First-principles data

CaMgCoF6 (P-31c) / r²SCAN+U / averaged Ca self-IFC 143 N/m / averaged Mg self-IFC 204 N/m / averaged Co self-IFC 223 N/m / averaged F self-IFC 109 N/m
InGd3 (Pm-3m) / r2SCAN / net magnetic moment μ 5.83 μB per atom
AlFeSm3S7 (P6_3) / r2SCAN / average spin moment per Fe atom including induced moments 3.89 μ_B
Cr2CdNdO8 (I-4m2) / r²SCAN+U (remark: 4f levels left out) / E above hull 30 meV per atom / crystallographic density D_x 4.86 g/cm3 / μ_net without 4f moments 0.00 μB per formula unit
HoScO3 (Pnma), at 300 K / r2SCAN / third-order force as a percentage of the second-order force for classical thermal displacements 14 / four-phonon percentage of the total scattering rate of heat-carrying phonons 19 / off-diagonal contribution to lattice thermal conductivity in percent 18
Zn5Cd2Te7 (R3m) / r2SCAN / theoretical largest gap near E_F 1.368 eV / theoretical energy gap between occupied and unoccupied states 1.368 eV
ZnAg2Ba5 (I4/mcm) / r2SCAN / Ag–Ag nearest-neighbor distance 2.88 Å / Ba–Ag nearest-neighbor distance 3.54 Å / Ba–Zn nearest-neighbor distance 3.75 Å
Ga4NiCo3Pt4 (P-1) / r2SCAN / average distance from Co to its 12 nearest neighbors 2.671 Å
rhombohedral Cr2Se3 / r2SCAN / CIELAB lightness 67 / redness (a*) -3 / CIE b* -1 / C* value in CIELAB color space 3
Sr2UAmO6 (P21/c) / r²SCAN+U / U 6d orbital occupancy per atom 1.7 / occupied U 6d band centre relative to the VBM -4.82 eV / U 5f orbital occupancy per atom 2.6 / occupied U 5f band centre relative to the VBM -2.40 eV / Am 6d orbital occupancy per atom 1.2 / occupied Am 6d band centre relative to the VBM -4.39 eV
Hf3Ca2S8 (C2/m) / r2SCAN / one-dimensional rms displacement of Ca atoms at 298 K 0.108 Å / one-dimensional rms displacement of Hf atoms at 298 K 0.095 Å / one-dimensional rms displacement of S atoms at 298 K 0.100 Å
Ba3Al2F12 (Pnnm), Si on Al's site / HSE06 / charge-state transition level (+1/-1) referenced to the VBM 7.04 eV / charge-state transition level (+1/-1) under the CBM 2.17 eV
Y4GeAs2S (P2/m) / r2SCAN / bulk modulus B 80 GPa
PdV6Si (Pm-3) / r2SCAN / net magnetic moment μ 0.30 μB per atom
RuNdAsO (P4/nmm) / r2SCAN / shear modulus μ 51.7 GPa / Young's modulus 134 GPa / Poisson's ratio σ 0.30 / crystallographic density D_x 7.96 g/cm3 / bulk modulus under hydrostatic loading 105 GPa / universal anisotropy 0.74
NaCl-type TmN / r2SCAN (remark: 4f levels left out) / E above hull 0.0 meV per atom / crystallographic density D_x 11.11 g/cm3; vs measured: density 10.84 g/cm³ (cubic, theoretical (fully dense) density)
tetragonal TiAl3(101) deposited on rhombohedral LaCuO2(01-12) / r²SCAN+rVV10 with HSE06 band edges (remark: this method failed a lab check: a barrier's change between two metals on one substrate) / n-type barrier height 1.16 eV / p-type barrier height 2.65 eV
Pd3Ca2As (R-3m) / r2SCAN / V_zz(Ca) -1.00 ×10²¹ V/m² / quadrupole asymmetry parameter for calcium 0.00 / Ca quadrupolar coupling magnitude 0.990 MHz / frequency of the uppermost Ca NQR line 0.212 MHz / V_zz(As) 7.81 ×10²¹ V/m² / quadrupole asymmetry parameter for arsenic 0.00
Li8In (I4/mmm) / PET-OMat-S (machine-learned potential) (remark: doubtful: it relaxed to a cell whose proportions differ from the given one's by over 8%) / min. optical phonon freq. at Γ (imag. as negative) 122.5 1/cm
Ni4Ir (I4/m) / HSE06 / net magnetic moment μ 0.85 μB per atom
InCuPtMg (F-43m) / r2SCAN / CIELAB lightness 73 / redness (a*) 17 / CIE b* -7 / C* value in CIELAB color space 19
VSiC2 (Pmn2_1) / PBEsol+DMFT / long-time d-shell moment in the paramagnet (maximum over sites) 0.269 μ_B / max. instantaneous d moment 1.700 μ_B / mass enhancement m*/m 1.236
FeCoPt3 (P21/m) / r²SCAN with spin–orbit coupling / spin magnetisation 1.06 T
Al2SrO4 (P2_1), O self-interstitial / r²SCAN with HSE06 band edges / charge-state transition level (+1/0) referenced to the VBM 0.70 eV / charge-state transition level (+1/0) under the CBM 5.25 eV / charge-state transition level (0/-1) referenced to the VBM 2.73 eV / charge-state transition level (0/-1) under the CBM 3.22 eV / charge-state transition level (-1/-2) referenced to the VBM 3.03 eV / charge-state transition level (-1/-2) under the CBM 2.92 eV